{"formula": "BiPO₄(101̄0) [P3₁21]/AlSb(110) [F4̄3m] interface", "xc": "r2SCAN+rVV10 with HSE06 band edges", "conduction offset (film less substrate) [eV]": 0.0658}